{"formula": "cubic perovskite CsHgF3", "sg": "Pm-3m", "xc": "GW (G₀W₀@PBE)", "calculated smallest direct gap [eV]": 4.766}
{"formula": "orthorhombic LuGa₂", "sg": "No. 65", "xc": "DFT (r2SCAN)", "density [g/cm³]": 8.98, "energy above competing phases [meV/atom]": 110, "cohesive energy [eV/atom]": 3.86, "states at Fermi level [per eV per atom]": 0.39}
{"formula": "monoclinic ordered Sb₂S₀.₅Te₂.₅", "sg": "No. 12", "case": "two-dimensional crystal, 2 layers thick", "xc": "HSE06+D3", "cleavage energy [J/m²]": 0.25}
{"formula": "tetragonal DyAgSe₂", "sg": "No. 109", "xc": "hybrid DFT (HSE06)", "remark": "4f levels left out", "calculated least direct gap [eV]": 2.52}
{"formula": "rhombohedral YHO", "sg": "No. 166", "xc": "DFT (r2SCAN)", "formation energy [eV per atom]": -2.48}
{"formula": "hexagonal CsBaHg₄", "sg": "No. 191", "xc": "DFT (r2SCAN)", "volume [Å³ per atom]": 36.6}
{"formula": "monoclinic Sr₅Ca₂", "sg": "No. 15", "xc": "DFT (PBEsol)", "formation energy [eV per atom]": 0.02}
{"formula": "luzonite-type In₀.₂₅Ga₀.₇₅N", "case": "Ga-on-In antisite, in equilibrium with the competing phases the host would decompose into", "xc": "r2SCAN with HSE06 band edges", "remark": "Its formation energy is below zero at every Fermi level, so either the crystal takes up this defect in bulk, or a competing phase that would limit it isn't listed", "formation energy with Fermi level in mid gap [eV]": -0.35}
{"formula": "tetragonal LiSiBO₄", "sg": "No. 82", "xc": "DFT (r2SCAN)", "gap slope with pressure [meV/GPa]": 64.0, "calculated gap slope with log volume [eV]": -6.54, "calculated least direct gap slope with log volume [eV]": -8.57, "hydrostatic bulk modulus [GPa]": 102}
{"formula": "LaAg2Al2", "sg": "I4/mmm", "case": "at 3 GPa", "xc": "hybrid DFT (HSE06)", "density of states within about 0.2 eV of the Fermi level [states/eV per atom]": 0.436}
{"formula": "rock-salt BaS", "sg": "No. 225", "xc": "vdW-DF-cx", "formation energy [eV per atom]": -2.23, "measured": "formation enthalpy -443.5 kJ/mol, or -2.298 eV/atom (NaCl type, 298 K)"}
{"formula": "monoclinic CoGa₂GeO₆", "sg": "No. 15", "xc": "r2SCAN+U", "mean Bader charge (Co) [e]": 1.42, "mean Bader charge (Ga) [e]": 1.95, "mean Bader charge (Ge) [e]": 2.57, "mean Bader charge (O) [e]": -1.31}
{"formula": "orthorhombic Sc₃TaO₇", "sg": "No. 63", "xc": "DFT (r2SCAN)", "gap slope with pressure [meV/GPa]": -13.8, "calculated gap slope with log volume [eV]": 2.58, "calculated least direct gap slope with log volume [eV]": 2.58, "hydrostatic bulk modulus [GPa]": 187}
{"formula": "tetragonal CeIrAsN", "sg": "No. 129", "xc": "DFT (r2SCAN)", "shear modulus [GPa]": 60, "Young's modulus [GPa]": 152}
{"formula": "trigonal RaHfTeO₆", "sg": "No. 163", "xc": "DFT (r2SCAN)", "field gradient Vzz (Te) [×10²¹ V/m²]": -0.162, "field gradient's asymmetry (Te)": 0.00, "field gradient Vzz (O) [×10²¹ V/m²]": 10.0, "field gradient's asymmetry (O)": 0.12, "quadrupole coupling size (O) [MHz]": 6.19, "highest NQR line (O) [MHz]": 1.85}
{"formula": "trigonal Tl₃Cd₂MnF₉", "sg": "No. 164", "xc": "r2SCAN+U", "mean spins with what they induce (Mn) [μB]": 5}
{"formula": "cubic YHf₃N", "sg": "No. 221", "xc": "DFT (r2SCAN)", "density [g/cm³]": 10.96, "energy above competing phases [meV/atom]": 286, "cohesive energy [eV/atom]": 6.15, "states at Fermi level [per eV per atom]": 0.95}
{"formula": "glassy SnO₂-In₂O₃-SiO₂-HfO₂ (molar ratio 43.8:18.3:27.2:10.7)", "xc": "r2SCAN+rVV10", "remark": "a learned potential made the glass", "density [g/cm³]": 6.02}
{"formula": "Na2MgHgF6", "sg": "R3", "xc": "DFT (PBEsol)", "static dielectric constant": 6.9}
{"formula": "MgWO₄(010) [P2/c]/YN(100) [Fm3̄m] heterojunction", "xc": "r2SCAN+rVV10 with HSE06 band edges", "valence offset (film less substrate) [eV]": -3.57, "conduction offset (film less substrate) [eV]": 0.182}
{"formula": "triclinic Sr₃Al₃N₅", "sg": "No. 2", "xc": "DFT (r2SCAN)", "isochoric specific heat at 298 K [J/(g K)]": 0.493}
{"formula": "trigonal W₃TaS₆Se₂", "sg": "No. 156", "xc": "optB88-vdW", "density of states within about 0.4 eV of the Fermi level [states/eV per atom]": 0.195}
{"formula": "cubic MgO₂", "case": "Mg vacancy", "xc": "r2SCAN with HSE06 band edges", "remark": "further charges may be stable", "zero phonon line (electron capture at charge -1) [eV]": 3.88, "relaxation energy (electron capture at charge -1) [eV]": 0.55, "mean phonon energy (electron capture at charge -1) [meV]": 81, "lower bound on the Huang Rhys factor (electron capture at charge -1)": 6.8, "classical barrier to nonradiative capture (electron capture at charge -1) [eV]": 5.08, "emission peak if radiative (electron capture at charge -1) [eV]": 3.34}
{"formula": "tetragonal CuGaAlO₄", "sg": "No. 91", "xc": "r2SCAN and HSE06", "highest polar longitudinal frequency [cm-1]": 802}
{"formula": "tetragonal Hf₂Ni₂GaSb", "sg": "No. 122", "xc": "HSE06+SOC", "undoped Seebeck coefficient with scattering by density of states (300 K) [μV/K]": -526, "undoped Seebeck coefficient with scattering by density of states (600 K) [μV/K]": -312, "undoped Seebeck coefficient with scattering by density of states (900 K) [μV/K]": -241}
{"formula": "rhombohedral Li(O₂)₄", "sg": "No. 166", "xc": "hybrid DFT (HSE06)", "sizes of the largest moments within atomic spheres (O) [μB]": 0.55}
{"formula": "tetragonal RuIn₃", "sg": "No. 136", "xc": "DFT (r2SCAN)", "mean linear thermal expansion at 300 K [ppm/K]": 8.1, "mean linear thermal expansion from 300 to 1000 K [ppm/K]": 8.4, "fully quasi harmonic thermal expansion at 300 K [ppm/K]": 8.5, "mean Gruneisen parameter at 300 K": 1.27, "thermal pressure at 300 K [MPa/K]": 2.2, "zero point swelling [% of volume]": 0.29}
{"formula": "Sr4Nb5O15", "sg": "C2/m", "xc": "PBEsol+DMFT at 600 K", "magnetic ions' share of the states at the poorer edge of the gap by DMFT, taken as 0 if there is no gap or a wide band sets it [%]": 0.00}
{"formula": "Cs2SbBr5", "sg": "I4mm", "xc": "r2SCAN+rVV10", "band centre from the valence band top (filled shells, Br 4p) [eV]": -1.67}
{"formula": "Cs2PaSe3", "sg": "Cmcm", "xc": "r2SCAN+rVV10", "magnetic moment [μB per atom]": 0.17}
{"formula": "tau-Ta₂Ni₂₁B₆", "xc": "DFT (r2SCAN)", "electrons per atom (filled shells, Ta 5d)": 4.0, "band centre from the Fermi level (filled shells, Ta 5d) [eV]": -3.46, "electrons per atom (filled shells, Ni 3d)": 8.8, "band centre from the Fermi level (filled shells, Ni 3d) [eV]": -2.31, "electrons per atom (filled shells, B 2p)": 2.8, "band centre from the Fermi level (filled shells, B 2p) [eV]": -4.89}
{"formula": "monoclinic KSc(SeO₄)₂", "sg": "No. 12", "xc": "DFT (r2SCAN)", "mean Bader charge (K) [e]": 0.91, "mean Bader charge (Sc) [e]": 2.21, "mean Bader charge (Se) [e]": 3.03, "mean Bader charge (O) [e]": -1.15}